DFT results

Q: What does the study of adsorption in HSE06 (starting from r2SCAN+rVV10's structures) give for AlAs3In2 (116) (I-4m2)?
A: The HSE06 ΔE_ads(O) is 0.38 eV, the HSE06 ΔE_ads(S) is -0.04 eV and the E_ads(O) − E_ads(S) (HSE06) is 0.42 eV.